Simulation summary

1. Am2O6S in C2/c: DFT-r2SCAN principal component of the electric field gradient at the sulfur site 0.61 ×10²¹ V/m², asymmetry parameter of the electric field gradient at S 0.19, absolute value of the nuclear quadrupole coupling constant of sulfur 1.03 MHz, highest NQR transition frequency for S 0.518 MHz